Simulation summary

1. rhombohedral magnesium hexafluorogermanate (MgGeF6) (R-3): r²SCAN rms displacement of Mg along c at 298 K 0.080 Å, rms displacement of Mg perpendicular to c at 298 K 0.084 Å, rms displacement of Ge along c at 298 K 0.070 Å, rms displacement of Ge perpendicular to c at 298 K 0.074 Å, rms displacement of F along c at 298 K 0.106 Å, rms displacement of F perpendicular to c at 298 K 0.104 Å
2. tetragonal Au2 Cd1 F8 (P4/mcc): r²SCAN rms displacement of Cd along c at 298 K 0.093 Å, rms displacement of Cd perpendicular to c at 298 K 0.107 Å, rms displacement of Au along c at 298 K 0.104 Å, rms displacement of Au perpendicular to c at 298 K 0.101 Å, rms displacement of F along c at 298 K 0.143 Å, rms displacement of F perpendicular to c at 298 K 0.140 Å
3. ZnIrTaO6 (P42nm): r²SCAN rms displacement of Zn along c at 298 K 0.067 Å, rms displacement of Zn perpendicular to c at 298 K 0.084 Å, rms displacement of Ir along c at 298 K 0.049 Å, rms displacement of Ir perpendicular to c at 298 K 0.053 Å, rms displacement of Ta along c at 298 K 0.066 Å, rms displacement of Ta perpendicular to c at 298 K 0.061 Å
4. NbAs (P-6m2): r²SCAN rms displacement of Nb along c at 298 K 0.050 Å, rms displacement of Nb perpendicular to c at 298 K 0.057 Å, rms displacement of As along c at 298 K 0.057 Å, rms displacement of As perpendicular to c at 298 K 0.061 Å
5. BaZn(BO3)F (P-6): r²SCAN rms displacement of Ba along c at 298 K 0.085 Å, rms displacement of Ba perpendicular to c at 298 K 0.100 Å, rms displacement of Zn along c at 298 K 0.095 Å, rms displacement of Zn perpendicular to c at 298 K 0.085 Å, rms displacement of B along c at 298 K 0.098 Å, rms displacement of B perpendicular to c at 298 K 0.078 Å
6. 15R-zinc sulfide (R3m): r²SCAN rms displacement of Zn along c at 298 K 0.102 Å, rms displacement of Zn perpendicular to c at 298 K 0.102 Å, rms displacement of S along c at 298 K 0.089 Å, rms displacement of S perpendicular to c at 298 K 0.090 Å
7. KMoSbO5 (P21/c): r²SCAN rms displacement of K along the a axis at 298 K 0.128 Å, u_rms(K) along b at 298 K 0.146 Å, rms displacement of K along c at 298 K 0.153 Å, rms displacement of Mo along the a axis at 298 K 0.098 Å, u_rms(Mo) along b at 298 K 0.108 Å, rms displacement of Mo along c at 298 K 0.119 Å
8. trigonal Cu1 Se2 Y1 (P3m1): r²SCAN rms displacement of Y along c at 298 K 0.102 Å, rms displacement of Y perpendicular to c at 298 K 0.087 Å, rms displacement of Cu along c at 298 K 0.109 Å, rms displacement of Cu perpendicular to c at 298 K 0.128 Å, rms displacement of Se along c at 298 K 0.088 Å, rms displacement of Se perpendicular to c at 298 K 0.092 Å
9. orthorhombic Ba1 Cu1 Dy1 Te3 (Cmcm): r2SCAN+rVV10 rms displacement of Cu along the a axis at 298 K 0.148 Å, u_rms(Cu) along b at 298 K 0.133 Å, rms displacement of Cu along c at 298 K 0.138 Å, rms displacement of Te along the a axis at 298 K 0.098 Å, u_rms(Te) along b at 298 K 0.105 Å, rms displacement of Te along c at 298 K 0.105 Å
10. tetragonal Al1 Cu2 In1 S4 (I-4): r²SCAN rms displacement of Cu along c at 298 K 0.124 Å, rms displacement of Cu perpendicular to c at 298 K 0.127 Å, rms displacement of In along c at 298 K 0.097 Å, rms displacement of In perpendicular to c at 298 K 0.100 Å, rms displacement of Al along c at 298 K 0.090 Å, rms displacement of Al perpendicular to c at 298 K 0.092 Å
11. monoclinic K3 Na1 O8 W2 (C2/c): r²SCAN rms displacement of K along the a axis at 298 K 0.178 Å, u_rms(K) along b at 298 K 0.156 Å, rms displacement of K along c at 298 K 0.135 Å, rms displacement of Na along the a axis at 298 K 0.122 Å, u_rms(Na) along b at 298 K 0.127 Å, rms displacement of Na along c at 298 K 0.130 Å
12. SnSiP3 (Pnma): r²SCAN rms displacement of P along the a axis at 298 K 0.093 Å, u_rms(P) along b at 298 K 0.086 Å, rms displacement of P along c at 298 K 0.094 Å
13. tetragonal In1 Mg1 Mn1 O4 (P4122): r2SCAN+U rms displacement of O along c at 298 K 0.079 Å, rms displacement of O perpendicular to c at 298 K 0.073 Å
14. hexagonal Cd1 Mo3 O12 Th1 (P63/m): r²SCAN rms displacement of O along c at 298 K 0.127 Å, rms displacement of O perpendicular to c at 298 K 0.123 Å
15. rhombohedral Ca1 Hf1 N2 (R-3m): r²SCAN rms displacement of Ca along c at 298 K 0.063 Å, rms displacement of Ca perpendicular to c at 298 K 0.064 Å, rms displacement of Hf along c at 298 K 0.056 Å, rms displacement of Hf perpendicular to c at 298 K 0.056 Å, rms displacement of N along c at 298 K 0.063 Å, rms displacement of N perpendicular to c at 298 K 0.064 Å
16. FeGaTeO6 (P-31c): r2SCAN+U rms displacement of O along c at 298 K 0.070 Å, rms displacement of O perpendicular to c at 298 K 0.067 Å